## Al3Ir2Rh [P4/mmm]
DFT (r2SCAN) results
cell volume: 79.98 Å³
number of formula units Z: 1

## Mo2VHf2 [R-3m]
PET-MAD-S 1.6 (machine-learned potential) results
unit cell volume (hexagonal axes): 259.5 Å³
number of formula units Z: 3

## Ni7GaAs2 [I4/mmm]
DFT (PBEsol) results
unit cell volume: 243.7 Å³
number of atoms in the cell: 20

## SrCd2YTe4 [P2/m]
MACE-MPA-0 (machine-learned potential) results
unit cell volume (8 atoms): 262.5 Å³
volume per atom: 32.81 Å³

## ZnSr2Ge2O7 melilite
DFT (r2SCAN) results
volume of the unit cell: 354.2 Å³
number of atoms in the cell: 24

## CsSrCl3 [P4/mbm]
r²SCAN+rVV10 results
unit cell volume: 346.2 Å³
number of formula units Z: 2
volume per atom: 34.62 Å³

## Os2MgO6 [Pbcn]
DFT (r2SCAN) results
unit cell volume: 391.3 Å³
number of atoms in the cell: 36

## Au5Cr [Cmmm]
DFT (PBEsol) results
unit cell volume (Z = 2): 202.4 Å³
volume per atom: 16.86 Å³

## UNa4Se5 [I4/m]
r²SCAN+rVV10 results
unit cell volume (20 atoms): 492.2 Å³
volume per atom: 24.61 Å³

## Ti5Pt4Pd [P4/mmm]
EAM (force field) results
volume of the conventional unit cell: 162.1 Å³
number of formula units Z: 1

## BaSr3Ca4Sn4 [Pm]
DFT (PBEsol) results
volume of the conventional unit cell: 414.2 Å³
number of formula units Z: 1

## bixbyite Al2O3 [Ia-3]
MACE-MPA-0 (machine-learned potential) results
cell volume: 720.2 Å³
number of formula units Z: 16

## AlPtWTi [P4mm]
SevenNet-l3i5 (machine-learned potential) results
volume of the unit cell: 61.73 Å³
number of formula units Z: 1

## zinc oxide
DFT (LDA) results
cell volume (Z = 2): 45.14 Å³

## V2YNaO6 [Pmn21]
DFT (r2SCAN) results
volume of the unit cell (20 atoms): 209.2 Å³

## Ta3NbS8 [Immm]
DFT (PBEsol) results
unit cell volume: 472.7 Å³
number of formula units Z: 2
volume per atom: 19.70 Å³

## SnCa [Cmcm]
DFT (LDA) results
volume of the unit cell: 226.8 Å³
number of atoms in the cell: 8

## strontium zirconate [Pnma]
DFT (r2SCAN) results
unit cell volume: 277.8 Å³
number of formula units Z: 4

## CsOH·4H2O [Cm]
r²SCAN+rVV10 results
unit cell volume (Z = 2): 309.9 Å³
volume per atom: 10.33 Å³

## cadmium sulfide [R3m]
DFT (PBEsol) results
unit cell volume (hexagonal axes): 592.8 Å³
number of atoms in the cell: 24

## Cu3Co [Pmmm]
DFT (PBE) results
cell volume V (Z = 1): 46.63 Å³

## Ce3TlC [Pm-3m]
DFT (r2SCAN) results
cell volume V (5 atoms): 128.6 Å³
volume per atom: 25.71 Å³

## Sn3Rh9Ca3Si2 [P-62m]
DFT (r2SCAN) results
unit cell volume (17 atoms): 287.0 Å³

## Al3Ag2Ca2 [C2/m]
DFT (r2SCAN) results
unit cell volume (14 atoms): 298.8 Å³
volume per atom: 21.34 Å³